Computed values

[PBE+D3] orthorhombic strontium dihydroxide (Pnma): volume of the unit cell (20 atoms) = 231.4 Å³
[DFT-r2SCAN] pyrope (Mg₃Al₂Si₃O₁₂): volume of the unit cell (160 atoms) = 1501 Å³, volume per atom = 9.380 Å³
[DFT-PBEsol] ilmenite-type zinc metatitanate: volume of the unit cell (hexagonal axes) = 306.6 Å³, number of formula units Z = 6, volume per atom = 10.22 Å³
[PET-OMat-S (machine-learned potential)] monoclinic C1 Fe1 Ni2 (Cc): volume of the unit cell (16 atoms) = 158.0 Å³
[r2SCAN+rVV10] monoclinic Cs6 O1 Te1 (P2₁/m): volume of the unit cell (Z = 2) = 862.2 Å³
[r2SCAN+D3(BJ)-ATM] orthorhombic Ag1 Sn1 Zn1 Zr1 (Pmmm): volume of the unit cell (4 atoms) = 75.40 Å³, volume per atom = 18.85 Å³
[DFT-r2SCAN] CaCrTeO6 (P-31c): volume of the unit cell = 225.5 Å³, number of atoms in the cell = 18
[TM] monoclinic K3 Sc3 Se1 Te5 (Cm): volume of the unit cell (Z = 2) = 735.9 Å³
[DFT-HSE06] orthorhombic Br1 F3 Pd1 Rb2 (Amm2): volume of the unit cell = 333.3 Å³, number of atoms in the cell = 14
[DFT-PBEsol] hexagonal Pt1 Zn1 Zr1 (P6̄2m): volume of the unit cell (9 atoms) = 152.7 Å³
[DFT-r2SCAN] hexagonal B16 Hg4 Sc9 (P6̄m2): volume of the unit cell = 358.7 Å³, number of formula units Z = 1
[vdW-DF-cx] hcp elemental iron (P6₃/mmc): volume of the unit cell (2 atoms) = 19.74 Å³